Simulation summary

V5SiB2 in I4/mcm by r²SCAN → magnetic moment 0.00 μB per formula unit
AlZnCuAgSe4 in P3m1, trigonal by r2SCAN+rVV10 → magnetic moment 0.00 μB per formula unit
B19 CdMg by r²SCAN → magnetic moment 0.00 μB per formula unit
CuPdPtCr in F222, orthorhombic by PBEsol (remark: another spin order may be lower) → net magnetic moment 2.55 μB per formula unit
Ag3AsSe4 in I-42m, tetragonal by r2SCANh → total spin moment 0.00 μB/formula unit
Sb2OSe2 in C2/m, monoclinic by r2SCAN+rVV10 → magnetic moment 0.00 μB/formula unit
Y4Pt3Sb4 in P-43m by PBE → total magnetic moment per formula unit 0.00 μB
TiLu3O6 in Ia-3, cubic by r2SCAN+U (remark: the magnetic order is undecided) → net magnetic moment 1.0 μB/formula unit
MoTi15CuBi15O56 in P1, triclinic by r²SCAN → total magnetic moment 0.00 μB per formula unit
Pt2SeS in P-4m2 by r2SCAN+rVV10 → total magnetic moment 0.00 μB per formula unit
Ni4ScP2 in R-3m, rhombohedral by r²SCAN → total magnetic moment per formula unit 0.00 Bohr magnetons
Fe12ThO20 in F23 by r2SCAN+U → magnetic moment 0.00 μB per formula unit